First-principles data

Ag2Se (Pnma) by r²SCAN -> rms displacement along one axis at 298 K (Ag) 0.159 Å, rms displacement along one axis at 298 K (Se) 0.128 Å